First-principles data

We ran r2SCAN on a (10-17)-oriented surface of VFe5AlSi3 (#160) (non-spin-polarized) (remark: may be polar) and found that its surface energy σ is 2.86 J/m^2.

When Pd5AuAl (#123) is calculated with r2SCAN, the ratio of absorption cross-section to particle volume for a small sphere suspended in water at wavelengths of 400 to 700 nm is 20 μm²/μm³ and the ratio of absorption cross-section to particle volume for a small sphere suspended in water at wavelengths of 700 to 1350 nm is 5.2 μm²/μm³.

When K2PoTeO6 (#225) is calculated with r2SCAN shifted to the HSE06 gap, the α at 589 nm (direct transitions only) is 0.00 per μm and the ideal solar cell efficiency for a 0.5 μm thick absorber with direct absorption only is 0.8 %.

When Zr2IrAu (Amm2) is calculated with r2SCAN, the CIELAB lightness is 76, the CIE a* is 1, the CIE 1976 b* coordinate is 1 and the metric chroma C*ab is 2.

When Ta2W3Ga (#65) is calculated with BEEF-vdW, the atomic volume is 16.6 Å^3/atom.

When a (110)-oriented surface of YAgZrS4 (#74) (top layer a half layer of Ag, then S, from the bulk band edges) is calculated with r2SCAN, the surface electron affinity is 4.60 eV.

When SrCa3Si2 (Pmc21) is calculated with r2SCAN, the theoretical Eg^dir is 0.65 eV.

When the TiSi2(111) (Fddd)/SnO2(100) interface, fit 2 is calculated with r2SCAN+rVV10 with HSE06 band edges (remark: this method failed a lab check: a barrier's change between two metals on one substrate), the electron Schottky barrier is -0.268 eV and the hole Schottky barrier is 3.12 eV.

When Hf3ZrO6 (#35) is calculated with LDA, the volumetric mass density is 11.31 g cm⁻³, the ΔE vs. competing phases is 28 meV atom⁻¹ and the density of states at the Fermi energy is 0.15 per eV per atom.

We ran PBEsol on Au_In^0 in Ca3AuIn3Ge2 (#157) (27 atoms/cell) and found that its DOS near EF (about ±0.4 eV) is 0.270 states/eV per atom.

We ran MACE-MPA-0 (machine-learned potential) on Zr2InN (#160) and found that its lowest optical-branch frequency at the BZ center (negative for an imaginary mode) is 79.15 cm-1.

We ran r2SCAN+rVV10 on CaLaAgSe3 (#63) and found that its CBM effective mass is 1.00 mₑ.

We ran r2SCAN+rVV10 on Sr4Bi2N (#139) and found that its N_4d(EF) of Sr in states/(eV·Sr atom) is 0.17, its N_6s(EF) of Bi in states/(eV·Bi atom) is 0.004, its N_6p(EF) of Bi in states/(eV·Bi atom) is 0.82 and its N_2p(EF) of N in states/(eV·N atom) is 0.94.

When Mo3Si4N9 (#187) is calculated with r2SCAN, the atomic volume is 10.4 Å^3/atom.

We ran r2SCAN+rVV10 on Ca6Al2O (#12) and found that its theoretical bandgap energy is 0.00 eV.

When Cu3Al (#139) is calculated with HSE06, the lowest optical-branch frequency at the BZ center (negative for an imaginary mode) is 141.5 cm-1.

When Sr6Ga5 (#71) is calculated with r2SCAN, the atomic volume is 32.0 Å^3/atom.

When Sr6MgPd (#38) is calculated with r2SCAN, the bulk modulus of elasticity is 13.7 GPa.

When Sc3InO2 (#59) is calculated with r2SCAN (remark: metallic, and in good metals electrons carry most of the heat), the Pugh's ductility index (B/G) is 2.60, the compressional wave velocity is 5.30 km s⁻¹, the speed of sound (transverse waves) is 2.67 km s⁻¹, the Debye velocity is 2.99 km s⁻¹, the Debye temperature θD is 340 K and the lower limit of lattice thermal conductivity is 0.86 W/(m K).

When Y3WO7 (C2221) is calculated with HSE06, the theoretical Eg^dir is 1.38 eV.

We ran r2SCAN+rVV10 on C13H15N3O8 (#2) and found that its E_hull is 184 meV atom⁻¹, its cohesion energy is 4.92 eV per atom and its volumetric mass density is 1.64 g cm⁻³.

We ran r2SCAN on Zr4RhSi (#124) and found that its real part of the dielectric constant at a wavelength of 633 nm is -3.6 and its imaginary part of the dielectric function at 633 nm is 22.

When WMoSeS3 (P3m1) (at 300 K) is calculated with r2SCAN+rVV10, the median phonon group velocity (heat-carrying modes, minimum-κ direction) is 1.5 km s⁻¹ and the median lifetime of heat-carrying phonons along the direction of lowest thermal conductivity is 190 ps.

When Ti2V2Ni (I4/mmm) is calculated with r2SCAN, the average QTAIM charge of Ti is 1.01 e, the average QTAIM charge of V is -0.28 e and the average QTAIM charge of Ni is -1.47 e.

We ran HSE06 on MoAlN2 (#141) and found that its DOS near EF (about ±0.2 eV) is 0.273 states/eV per atom.

When Mg2PdAu4 (#139) is calculated with r2SCAN, the N_4d(EF) of Pd in states/(eV·Pd atom) is 0.25 and the N_5d(EF) of Au in states/(eV·Au atom) is 0.056.

We ran r2SCAN on a (103)-oriented surface of Magnéli phase V6O11 (top layer a half layer of O, then a half layer of O, 2 O and 2 O) and found that its perpendicular relaxation of the outermost oxygen atoms away from the slab's central plane is 0.01 Å.

We ran r2SCAN on the (210) surface of HfO2 (Pca21) (ending in HfO over HfO and O) and found that its surface energy σ is 1.58 J/m^2.

We ran r2SCAN on Y4ZnSe3 (I4/mmm) and found that its bulk modulus B0 is 74 GPa.

When the (100) surface of Hg2InBi5 (Cm) is calculated with r2SCAN+rVV10, the surface energy σ is 0.45 J/m^2.

When MgAu2Zn4 (R-3m) is calculated with r2SCAN, the spectral reflectance R(λ) at 450 nm is 61 %, the spectral reflectance R(λ) at 550 nm is 60 %, the spectral reflectance R(λ) at 633 nm is 80 % and the spectral reflectance R(λ) at 650 nm is 81 %.

When KMnBiCl6 (#149) (collinear AFM, moments changing sign from one (0001) plane to the next) is calculated with r2SCAN, the magnetization M is 0.00 μ_B/atom.